Simulation summary

compound	symmetry	functional	result
Mg₂NbPt₉	P4/mmm	r2SCAN	cell volume V 183.6 Å³; number of atoms in the cell 12
CsCdPuS₃	Cmcm	r2SCAN+rVV10	cell volume V 699.1 Å³; number of formula units Z 4
Hf₂Ge	I4/mcm	PBEsol	cell volume V (12 atoms) 226.3 Å³
Cu5Cr2O10	P-1	r2SCAN+U	cell volume V 201.4 Å³; number of atoms in the cell 17
IrNiAg₅	Cm	HSE06	cell volume V 223.2 Å³; number of formula units Z 2
C3A	I4/mmm	vdW-DF2	cell volume V 268.2 Å³; number of atoms in the cell 22
MoSiB₄	P6/mmm	PBEsol	cell volume V (6 atoms) 52.72 Å³; volume per atom 8.787 Å³
cubic perovskite CsMgCl3	Pm-3m	r2SCAN0	cell volume V 129.6 Å³; number of formula units Z 1; volume per atom 25.92 Å³
CdFeF4	C2/c	r2SCAN+U	cell volume V (24 atoms) 302.4 Å³
Ni₆SbTe₂	I4mm	r2SCAN	cell volume V 272.8 Å³; number of atoms in the cell 18
δ′-dititanium nitride	I4₁/amd	PET-OMAD-S (machine-learned potential)	cell volume V (12 atoms) 147.9 Å³
Mg4CuAg2	R-3m	r2SCAN	cell volume V (hexagonal axes, Z = 3) 398.6 Å³